Simulation summary

1. monoclinic HfO2, (In_Hf + Ta_Hf) complex: r²SCAN binding energy E_b (In_Hf′ + Ta_Hf^• -> (In_Hf–Ta_Hf)^×, isolated defects minus complex) 0.30 eV, binding energy E_b (In_Hf′ + Ta_Hf^× -> (In_Hf–Ta_Hf)′, isolated defects minus complex) 0.10 eV, binding energy E_b (In_Hf′ + Ta_Hf′ -> (In_Hf–Ta_Hf)′′, isolated defects minus complex) -0.10 eV
2. monoclinic ZrO2 (P21/c), Al on Zr's site next to Sr on Zr's site: PBE0 (remark: the host may rearrange around Al_Zr–Sr_Zr(-1); the host may rearrange around Sr_Zr(0)) binding energy E_b (Al_Zr′ + Sr_Zr^× -> (Al_Zr–Sr_Zr)′, isolated defects minus complex) 1.65 eV